First-principles data

MnNiCl4 (Cmmm, orthorhombic) / PBE / unit cell volume: 248.8 Å³ / number of formula units Z: 2 / volume per atom: 20.73 Å³
BeZn4S4Te (R3m, rhombohedral) / HSE06 / unit cell volume (hexagonal axes): 614.6 Å³ / number of atoms in the cell: 30
Al2NP (R3m, rhombohedral) / PBEsol / volume of the conventional unit cell (hexagonal axes): 179.3 Å³ / number of atoms in the cell: 12 / volume per atom: 14.94 Å³
RuIr (P4/mmm) / r2SCAN / unit cell volume (2 atoms): 27.79 Å³ / volume per atom: 13.90 Å³
MgPb3Sn2Te6 (P3m1, trigonal) / HSE06 / unit cell volume: 387.6 Å³ / number of formula units Z: 1
YRe2SiC (Cmcm, orthorhombic) / r2SCAN / conventional cell volume: 310.0 Å³ / number of formula units Z: 4
CaPtAl (P4/nmm) / r2SCAN+SOC / volume of the unit cell (Z = 2): 125.3 Å³
Hg2Zn4S3Se3 (P3m1, trigonal) / MACE-MPA-0+D3(BJ) (machine-learned potential) / unit cell volume: 278.6 Å³ / number of formula units Z: 1
Cu2ZnY2Se5 (Cm, monoclinic) / MACE-MPA-0 (machine-learned potential) / cell volume: 500.5 Å³ / number of atoms in the cell: 20
Ba2Ir2In (C2/c, monoclinic) / r2SCAN / volume of the unit cell: 543.8 Å³ / number of formula units Z: 4
CsPbBrCl2 perovskite (P4/mmm, tetragonal) / PET-OMAD-S (machine-learned potential) / unit cell volume (5 atoms): 185.5 Å³
VPd2Ag (P4/mmm, tetragonal) / vdW-DF-C09 / cell volume: 58.64 Å³ / number of atoms in the cell: 4 / volume per atom: 14.66 Å³
LuSc3C2F4 (Cm, monoclinic) / r2SCAN+D3(BJ) / unit cell volume (Z = 2): 267.6 Å³
In2Al5P3As4 (R3m) / PBEsol / unit cell volume (hexagonal axes, Z = 3): 973.8 Å³
Nb2SnC MAX phase / r2SCAN+rVV10 / volume of the conventional unit cell (Z = 2): 126.3 Å³
V2GeO (R3m, rhombohedral) / PBEsol / unit cell volume (hexagonal axes, 12 atoms): 134.0 Å³